Formula	Symmetry	Case	Theory	Remark	Result
orthorhombic Ga$_{2}$GeO$_{5}$	Cmcm, orthorhombic	neutral Ge vacancy (V$_\text{Ge}$), μ_Ge at the Ge-rich limit	r2SCAN	-	unrelaxed formation energy 12.88 eV; change of net moment 2 μB
monoclinic Nb$_{2}$TiC$_{2}$	C2/c, monoclinic	neutral Ti vacancy (V$_\text{Ti}$), μ_Ti at the Ti-rich limit	r2SCAN	-	unrelaxed formation energy 5.46 eV; change of net moment 0.0 μB
wurtz-stannite HgCu$_{2}$SiS$_{4}$	-	neutral Hg vacancy (V$_\text{Hg}$), μ_Hg at the Hg-rich limit	r2SCAN	-	unrelaxed formation energy 1.18 eV; change of net moment 0.0 μB
monoclinic V$_{2}$CrS$_{4}$	C2/m, monoclinic	neutral Cr vacancy (Vac$_\text{Cr}$), μ_Cr at the Cr-rich limit	r2SCAN	-	unrelaxed formation energy 2.73 eV; change of net moment 1.7 μB
trigonal Dy$_{2}$O$_{2}$S	P$\bar{3}$m1, trigonal	neutral Dy vacancy (V$_\text{Dy}$), μ_Dy at the Dy-rich limit	r2SCAN	-	unrelaxed formation energy 14.01 eV; change of net moment without 4f moments 1 μB
stannite HgCu$_{2}$SiTe$_{4}$	-	neutral Te vacancy (V$_\text{Te}$), μ_Te at the Te-rich limit	r2SCAN+rVV10	ends as Hg on Te's site beside a vacancy of Hg	unrelaxed formation energy 3.27 eV; change of net moment 0.0 μB
orthorhombic YF3	Pnma	neutral Y vacancy, Y-rich	r2SCAN	-	unrelaxed formation energy 22.04 eV; change of net moment 3 μB
B20 CoSi	P213	neutral Si vacancy, Si-rich	r2SCAN	-	unrelaxed formation energy 2.60 eV
monoclinic VOF$_{3}$	P2$_{1}$/c, monoclinic	neutral O vacancy (Vac$_\text{O}$), μ_O at the O-rich limit	r2SCAN+rVV10	-	unrelaxed formation energy 3.51 eV; change of net moment 2 μB
monoclinic Ta$_{4}$PdCo$_{2}$Se$_{12}$	C2/m, monoclinic	neutral Ta vacancy (V$_\text{Ta}$), Ta-rich chemical potentials, position 4i, (x, y, z) = (0.25, 0, 0.59)	r2SCAN+rVV10	-	unrelaxed formation energy 5.16 eV
monoclinic GaAlO3	C2/m	neutral Ga vacancy, Ga-rich	r2SCAN	-	unrelaxed formation energy 10.31 eV; change of net moment 3 μB
tetragonal Au$_{2}$Ti	I4/mmm, tetragonal	neutral Ti vacancy (V$_\text{Ti}$), μ_Ti at the Ti-rich limit	r2SCAN	-	unrelaxed formation energy 2.23 eV; change of net moment 1.7 μB
orthorhombic Cu$_{3}$Si	Pmmn, orthorhombic	neutral Cu vacancy (V$_\text{Cu}$), Wyckoff position 2a at (0.25, 0.25, 0.15), Cu-rich limit	r2SCAN	-	unrelaxed formation energy 0.70 eV; change of net moment 0.0 μB
orthorhombic Ga$_{2}$CaO$_{4}$	Pna2$_{1}$, orthorhombic	neutral O vacancy (V$_\text{O}$), Wyckoff position 4a at (0.03, 0.48, 0.61), O-rich limit	r2SCAN	-	unrelaxed formation energy 4.99 eV; change of net moment 0.0 μB
tetragonal CrFeSr$_{2}$AsO$_{3}$	P4/nmm, tetragonal	neutral As vacancy (V$_\text{As}$), μ_As at the As-rich limit	r2SCAN	-	unrelaxed formation energy 3.88 eV; change of net moment 1 μB
tetragonal Ni$_{2}$LaSi$_{2}$	I4/mmm, tetragonal	neutral Ni vacancy (V$_\text{Ni}$), μ_Ni at the Ni-rich limit	r2SCAN	-	unrelaxed formation energy 1.71 eV; change of net moment 0.0 μB
cubic PdBaGe	P2$_{1}$3, cubic	neutral Ge vacancy (V$_\text{Ge}$), μ_Ge at the Ge-rich limit	r2SCAN	-	unrelaxed formation energy 2.85 eV; change of net moment 0.0 μB
Cu2Al2Te3Se	C2	neutral Cu vacancy, Cu-rich	r2SCAN+rVV10	-	unrelaxed formation energy 0.36 eV
orthorhombic CuBaF$_{4}$	Cmc2$_{1}$, orthorhombic	neutral Cu vacancy (V$_\text{Cu}$), μ_Cu at the Cu-rich limit	r2SCAN	-	unrelaxed formation energy 5.25 eV; change of net moment 3 μB
1T-HfTe2	P-3m1	neutral Hf vacancy, Hf-rich	r2SCAN+rVV10	-	unrelaxed formation energy 5.09 eV
triclinic VZn$_{2}$BiO$_{6}$	P$\bar{1}$, triclinic	neutral O vacancy (Vac$_\text{O}$), O-rich chemical potentials, position 2i, (x, y, z) = (0.14, 0.66, 0.62)	r2SCAN	-	unrelaxed formation energy 4.51 eV; change of net moment 0.0 μB
cubic Co$_{10}$FeB$_{3}$	Fm$\bar{3}$m, cubic	neutral Fe vacancy (V$_\text{Fe}$), μ_Fe at the Fe-rich limit	r2SCAN	-	unrelaxed formation energy 2.12 eV; change of net moment -1.9 μB
monoclinic ZnAg$_{2}$SiS$_{4}$	Pc, monoclinic	neutral Zn vacancy (V$_\text{Zn}$), μ_Zn at the Zn-rich limit	r2SCAN	-	unrelaxed formation energy 3.92 eV
tetragonal Ba$_{5}$Si$_{2}$As	I4/mcm, tetragonal	neutral As vacancy (V$_\text{As}$), μ_As at the As-rich limit	r2SCAN	Another defect let the crystal relax to a form that is 6 meV per atom lower, so the crystal is unstable at 0 K	unrelaxed formation energy 4.08 eV
cubic Sn$_{7}$Ir$_{3}$	Im$\bar{3}$m, cubic	neutral Ir vacancy (V$_\text{Ir}$), μ_Ir at the Ir-rich limit	r2SCAN	-	unrelaxed formation energy 2.80 eV; change of net moment 0.0 μB
cubic ordered Zr$_{0.125}$Ti$_{0.875}$N	Fm$\bar{3}$m, cubic	neutral Ti vacancy (V$_\text{Ti}$), 24d (0, 0.25, 0.25), Ti-rich chemical potentials	r2SCAN	-	unrelaxed formation energy 3.76 eV; change of net moment 0.0 μB
cubic ordered Ga$_{0.25}$Al$_{0.75}$As	P$\bar{4}$3m, cubic	neutral As vacancy (V$_\text{As}$), μ_As at the As-rich limit	r2SCAN	-	unrelaxed formation energy 4.68 eV; change of net moment 1 μB
tetragonal InPd$_{5}$Se	P4/mmm, tetragonal	neutral Pd vacancy (V$_\text{Pd}$), Pd-rich chemical potentials, position 4i, (x, y, z) = (0, 0.5, 0.28)	r2SCAN	-	unrelaxed formation energy 0.70 eV; change of net moment 0.0 μB
rhombohedral Sn$_{2}$Co$_{3}$S$_{2}$	R$\bar{3}$m, rhombohedral	neutral Sn vacancy (V$_\text{Sn}$), Wyckoff position 3a at (0, 0, 0), Sn-rich limit	r2SCAN	-	unrelaxed formation energy 2.58 eV; change of net moment -3.8 μB
monoclinic Zn$_{4}$Cu$_{2}$Sr$_{9}$O$_{14}$	C2/m, monoclinic	neutral Cu vacancy (V$_\text{Cu}$), μ_Cu at the Cu-rich limit	r2SCAN	-	unrelaxed formation energy 2.47 eV
Ti4GeN2	Cmcm	neutral Ti vacancy, site 4c at 0 0.42 0.25, Ti-rich	r2SCAN	-	unrelaxed formation energy 3.31 eV; change of net moment 0.0 μB
orthorhombic CoSi$_{2}$	Cmce, orthorhombic	neutral Co vacancy (V$_\text{Co}$), μ_Co at the Co-rich limit	r2SCAN	-	unrelaxed formation energy 2.33 eV; change of net moment 0.0 μB